DFT results

[PET-OMAD-S (machine-learned potential)] Pd4Zn2CdSn [P4/mmm] (remark: doubtful: it relaxed to a cell whose proportions differ from the given one's by over 8%): unit cell volume (Z = 1) = 123.4 Å³
[r2SCAN meta-GGA] LaCo4B [P6/mmm]: unit cell volume (12 atoms) = 156.0 Å³
[DFT (PBEsol)] SnGe [F-43m]: unit cell volume (8 atoms) = 228.4 Å³, volume per atom = 28.55 Å³
[r2SCAN+U] Li9Al13Cr6O30 [P2/m]: unit cell volume = 529.0 Å³, number of atoms in the cell = 58, volume per atom = 9.120 Å³
[DFT (PBEsol)] AuSnSb [Pmn2_1]: unit cell volume (6 atoms) = 151.7 Å³, volume per atom = 25.29 Å³
[DFT (PBEsol)] In3Ga2Al2P7 [R3m]: unit cell volume (hexagonal axes, 42 atoms) = 940.5 Å³, volume per atom = 22.39 Å³
[r2SCAN+SOC] rock-salt LiCl [Fm-3m]: unit cell volume = 133.2 Å³, number of formula units Z = 4
[r2SCAN meta-GGA] Mg2CoNi2Zn5 [P4/mbm]: unit cell volume = 280.6 Å³, number of formula units Z = 2, volume per atom = 14.03 Å³
[r2SCAN meta-GGA] Zr2MoIn [P4/mmm]: unit cell volume (Z = 1) = 81.80 Å³
[HSE06 hybrid DFT] La2Ni2SnSiAs2 [P4mm]: unit cell volume (8 atoms) = 172.1 Å³
[r2SCAN+rVV10] AgC2S2O6F6 [P-1]: unit cell volume = 224.0 Å³, number of formula units Z = 1, volume per atom = 13.17 Å³
[DFT-LDA] Cu2As [Immm]: unit cell volume (6 atoms) = 82.53 Å³
[r2SCAN+D3(BJ)] Ga2TeSe4 [C2/m]: unit cell volume (Z = 2) = 368.2 Å³, volume per atom = 26.30 Å³
[DFT (PBE)] AgCuAl2 [R3m]: unit cell volume (hexagonal axes, 12 atoms) = 187.1 Å³, volume per atom = 15.59 Å³
[r2SCAN meta-GGA] NaLiCr2S4 [Imma]: unit cell volume = 535.4 Å³, number of atoms in the cell = 32
[SevenNet-0+D3(BJ) (machine-learned potential)] KNbO3 [Pm-3m]: unit cell volume = 65.72 Å³, number of atoms in the cell = 5, volume per atom = 13.14 Å³
[r2SCAN+D4] Bi7GaGe8Te20 [P3m1]: unit cell volume = 1132 Å³, number of atoms in the cell = 36
[PET-OMat-S (machine-learned potential)] CoAu2CuSn4 [P3m1]: unit cell volume = 165.8 Å³, number of formula units Z = 1, volume per atom = 20.73 Å³
[PET-OMat-S (machine-learned potential)] HgIn4Sb4Se [Cm] (remark: doubtful): unit cell volume (Z = 2) = 711.2 Å³
[PET-OMAD-S (machine-learned potential)] Zn3Hg4STe6 [R3m]: unit cell volume (hexagonal axes) = 1277 Å³, number of atoms in the cell = 42
[revPBE+D3] hexagonal Mn3Ge: unit cell volume (8 atoms) = 93.60 Å³
[r2SCAN meta-GGA] ThSi2-type YSi2: unit cell volume = 230.3 Å³, number of formula units Z = 4
[DFT-LDA] Zr3RuZn2 [P4/mmm]: unit cell volume (6 atoms) = 101.8 Å³
[r2SCAN meta-GGA] TmMoO4Cl [C2/m]: unit cell volume = 465.6 Å³, number of atoms in the cell = 28, volume per atom = 16.63 Å³
[PET-OMat-S (machine-learned potential)] VCoSi [Pnma]: unit cell volume = 144.8 Å³, number of formula units Z = 4, volume per atom = 12.07 Å³
[DFT (PBEsol)] ScSbS2 [P1]: unit cell volume = 192.4 Å³, number of atoms in the cell = 8
[PET-OMat-S (machine-learned potential)] Pt6CoNiGe4Si4 [Cm]: unit cell volume (Z = 2) = 487.0 Å³
[MACE-MPA-0 (machine-learned potential)] LiBaP [P-6m2]: unit cell volume = 77.80 Å³, number of formula units Z = 1, volume per atom = 25.93 Å³
[r2SCAN+rVV10] Zr2Fe3Co [R-3m]: unit cell volume (hexagonal axes, 18 atoms) = 263.2 Å³
[PET-OMAD-S (machine-learned potential)] Hg5S3SeTe [Imm2]: unit cell volume = 555.0 Å³, number of formula units Z = 2, volume per atom = 27.75 Å³
[SevenNet-0 (machine-learned potential)] WCoNi2 [Pmmm] (remark: not the ground state): unit cell volume (4 atoms) = 48.26 Å³, volume per atom = 12.07 Å³
[SevenNet-l3i5 (machine-learned potential)] Ga3AlAs2Sb2 [Cm]: unit cell volume (16 atoms) = 429.9 Å³, volume per atom = 26.87 Å³